Compound & Space group & Method & Remark & Result \\
\hline
La$_2$SbTe & No. 166 & r2SCAN+rVV10 & - & cell volume V (hexagonal axes, 12 atoms) 412.7 Å³; volume per atom 34.39 Å³ \\
ordered In$_{0.5}$Al$_{0.5}$P & No. 12 & HSE06 & - & unit cell volume 145.6 Å³; number of atoms in the cell 8 \\
Hf$_2$AuNiCu$_2$In$_2$ & No. 115 & HSE12s+SOC & - & unit cell volume 133.7 Å³; number of atoms in the cell 8; volume per atom 16.71 Å³ \\
TaNbV3 & Cm & HSE12s & - & unit cell volume 151.4 Å³; number of atoms in the cell 10 \\
CoTeO$_4$ & No. 14 & r2SCAN+U+rVV10 & - & volume of the conventional unit cell 133.2 Å³; number of formula units Z 2 \\
ordered In$_{0.75}$Ga$_{0.25}$Sb & No. 215 & MACE-MPA-0+D3(BJ) (machine-learned potential) & - & unit cell volume (8 atoms) 265.1 Å³ \\
In3GaN4 & Pc & r2SCAN & - & unit-cell volume 231.8 Å³; number of formula units Z 2 \\
Sb$_2$Te$_3$ & No. 166 & vdW-DF-cx & - & unit-cell volume (hexagonal axes, Z = 3) 493.9 Å³; volume per atom 32.93 Å³ \\
LiAg$_2$Si & No. 225 & r2SCAN+rVV10 & - & cell volume V (16 atoms) 238.9 Å³; volume per atom 14.93 Å³ \\
OsP$_3$ & No. 2 & r2SCAN & - & volume of the conventional unit cell 246.4 Å³; number of formula units Z 4 \\
1T-HfSe2 & P-3m1 & LDA & - & unit-cell volume (3 atoms) 68.84 Å³ \\
ordered Cd$_{0.5}$Zn$_{0.5}$CuO$_2$ & No. 44 & rev-vdW-DF2 & - & cell volume V (16 atoms) 208.4 Å³; volume per atom 13.02 Å³ \\
ordered In$_{0.5}$Ga$_{1.5}$NAs & No. 6 & SevenNet-l3i5 (machine-learned potential) & - & conventional cell volume 147.7 Å³; number of atoms in the cell 8; volume per atom 18.46 Å³ \\
Ti$_2$W$_3$Ni & No. 5 & EAM (force field) & doubtful & cell volume 192.4 Å³; number of formula units Z 2 \\
Cd$_2$Sb$_3$I & No. 15 & r2SCAN+rVV10 & - & unit cell volume (24 atoms) 790.6 Å³; volume per atom 32.94 Å³ \\
CsRb$_2$AsF$_6$ & No. 146 & mBEEF & - & conventional cell volume (hexagonal axes, Z = 3) 631.6 Å³; volume per atom 21.05 Å³ \\